First-principles data

* CoRhAs (space group Pnma, No. 62): PBE unit cell volume 157.9 Å³, number of atoms in the cell 12
* MgCdTe2 (space group Pmn21): SevenNet-l3i5 (machine-learned potential) unit cell volume 283.9 Å³, number of atoms in the cell 8
* HfVTa4Si4 (space group P4/m, No. 83): MACE-MPA-0 (machine-learned potential) unit cell volume (Z = 1) 154.2 Å³
* LuRh3C (space group Pm-3m, No. 221): r2SCAN unit cell volume 69.85 Å³, number of atoms in the cell 5
* Hg2Be2SeTe3 (space group P3m1, No. 156): PET-OMAD-S (machine-learned potential) unit cell volume 212.7 Å³, number of atoms in the cell 8
* TiCoNi2 (space group Amm2, No. 38): r2SCAN unit cell volume (Z = 8) 366.1 Å³
* RuAl2Sn4 (space group Cmcm, No. 63): r2SCAN unit cell volume (Z = 4) 608.7 Å³
* Na2Be2O3 (space group P21/c): r2SCAN unit cell volume 124.7 Å³, number of atoms in the cell 14
* La8Nb7O22 (space group Ccc2, No. 37): r2SCAN unit cell volume (Z = 4) 1977 Å³, volume per atom 13.36 Å³
* TlAlPSb (space group P3m1, No. 156): PET-OMat-S+D3(BJ) (machine-learned potential) unit cell volume (4 atoms) 113.2 Å³
* IrRuZnGa (space group F-43m, No. 216): PET-OMat-S (machine-learned potential) unit cell volume (Z = 4) 223.2 Å³, volume per atom 13.95 Å³
* InAl5As3P3 (space group P3m1, No. 156): r2SCAN unit cell volume (Z = 1) 269.7 Å³, volume per atom 22.47 Å³
* MgZnGeO4 (space group Imma, No. 74): PBEsol unit cell volume 286.1 Å³, number of atoms in the cell 28
* RuFe3Cd4 (space group P4/mmm): PBEsol unit cell volume (Z = 1) 123.5 Å³, volume per atom 15.44 Å³
* CoNb2O6 (space group C2/m, No. 12): MACE-MPA-0 (machine-learned potential) unit cell volume 232.2 Å³, number of atoms in the cell 18
* Bi2Zn3S6 (space group I-43m, No. 217): r²SCAN+rVV10 unit cell volume 1117 Å³, number of atoms in the cell 44, volume per atom 25.38 Å³
* ferberite (FeWO4): r²SCAN+D3 (remark: D3 may have made this false) unit cell volume 131.9 Å³, number of formula units Z 2
* Be3As2 (space group Ia-3, No. 206): r²SCAN+rVV10 unit cell volume 1182 Å³, number of formula units Z 16
* YMg4Zr4 (space group I4/mmm, No. 139): r2SCAN unit cell volume 430.7 Å³, number of atoms in the cell 18, volume per atom 23.93 Å³
* SrPtPdO6 (space group P312, No. 149): r2SCAN unit cell volume (Z = 1) 125.6 Å³
* InGe2SbTe5 (space group P3m1, No. 156): r²SCAN+rVV10 unit cell volume (Z = 1) 267.6 Å³
* CaIrInGa (space group C2/m, No. 12): r2SCAN unit cell volume 334.4 Å³, number of formula units Z 4, volume per atom 20.90 Å³
* BaGa2Si2 (space group I4/mmm, No. 139): r2SCAN unit cell volume 225.1 Å³, number of formula units Z 2
* Sr2GeAs2 (space group Pmc21): r²SCANh unit cell volume (Z = 2) 284.8 Å³